Within r2SCAN meta-GGA, monoclinic Pt5B [No. 14] is found to have a formation energy of -0.11 eV/atom.
RuIrO3 [P-1] was studied in r2SCAN meta-GGA, where its formation energy equals -0.89 eV/atom.
beta-B2O3 [Cmc21] was studied in DFT (PBEsol), where its formation energy equals -2.46 eV/atom. When B2O3 (hexagonal, P3121) is measured, the formation enthalpy is -1272 kJ/mol.
Within r2SCAN meta-GGA, orthorhombic Pd3RhO6 [No. 65] is found to have a formation energy of -0.56 eV/atom.
orthorhombic SrY4S6 [No. 63] was studied in r2SCAN meta-GGA, where its formation energy equals -2.38 eV/atom.
orthorhombic TlPb2BiTeSe3 [No. 47] was studied in r²SCAN+rVV10, where its formation energy equals -0.44 eV/atom.
orthorhombic YZr2Fe [No. 71] was studied in r2SCAN meta-GGA, where its formation energy equals 0.09 eV/atom.
trigonal BaPbNiF6 [No. 143] was studied in r²SCAN+U, where its formation energy equals -3.03 eV/atom.
rhombohedral scandium aluminate (ScAlO3) [No. 167] was studied in MACE-MPA-0 (machine-learned potential), where its formation energy equals -3.32 eV/atom.
trigonal Ga3Mo4Se10S [No. 150] was studied in r²SCAN+rVV10, where its formation energy equals -0.73 eV/atom.
Within r2SCAN meta-GGA, tetragonal Ba2OsC2 [No. 91] is found to have a formation energy of -0.03 eV/atom.
A configurationally random alloy of CuGaxB1−xS2 (x = 0.25) [No. 122] was studied in r2SCAN meta-GGA, where its formation energy equals -0.48 eV/atom.
AgCrZrS4 [Imma] was studied in r2SCAN meta-GGA, where its formation energy equals -1.19 eV/atom.
La2Rh5Si2 [P4/mmm] was studied in r2SCAN meta-GGA, where its formation energy equals -0.88 eV/atom.
Within r²SCAN+U, CaCr2O2(PO4)2 [Fddd] is found to have a formation energy of -2.52 eV/atom.
Within RPA@r²SCAN, rhombohedral PbSc2GeO6 [No. 146] is found to have a formation energy of -2.63 eV/atom.
Within PET-OMAD-S (machine-learned potential), tetragonal In2Ga5P7 [No. 119] is found to have a formation energy of -0.33 eV/atom.
LaTi2Al20 [Fd-3m] was studied in r²SCANh, where its formation energy equals -0.27 eV/atom.
NaBe2GaCl6 [C2/c] was studied in r2SCAN meta-GGA, where its formation energy equals -1.54 eV/atom.
tetragonal ZrVGe [No. 139] was studied in DFT (PBEsol), where its formation energy equals -0.73 eV/atom.
Ti6MnSe2 [P-62m] was studied in r2SCAN meta-GGA, where its formation energy equals -0.62 eV/atom.
Within DFT (PBEsol), ScRhTe [F-43m] is found to have a formation energy of -1.09 eV/atom.
Within optB88-vdW, hexagonal ScAgGa [No. 187] is found to have a formation energy of -0.45 eV/atom.
monoclinic Ba2MgB2S6 [No. 12] was studied in r2SCAN meta-GGA, where its formation energy equals -1.47 eV/atom.
orthorhombic HfAsS [No. 71] was studied in r2SCAN meta-GGA, where its formation energy equals -1.34 eV/atom.
SrRu4Sb12 [Im-3] was studied in r2SCAN meta-GGA, where its formation energy equals -0.36 eV/atom.
Li2IrSe6 [P21/m] (no spin) was studied in r2SCAN meta-GGA, where its formation energy equals -0.58 eV/atom.
triclinic Fe4SnSe3S2 [No. 2] was studied in r²SCAN+rVV10, where its formation energy equals -0.44 eV/atom.
Within B3LYP, monoclinic potassium metasilicate (K2SiO3) [No. 14] (remark: it relaxed far from the starting structure) is found to have a formation energy of -2.52 eV/atom. In experiments on K2SiO3 (phase not stated), the formation enthalpy is -357.1 kcal/mol (single crystal, 298 K).
Within HSE06+D3, tetragonal Cu2BeSiTe4 [No. 82] is found to have a formation energy of -0.22 eV/atom.
Within r2SCAN meta-GGA, cubic Fe6P2H [No. 225] is found to have a formation energy of -0.10 eV/atom.
Within r²SCAN+rVV10, rock-salt CaO [Fm-3m] is found to have a formation energy of -3.28 eV/atom. Experimentally, it has a formation enthalpy of -635.09 kJ/mol.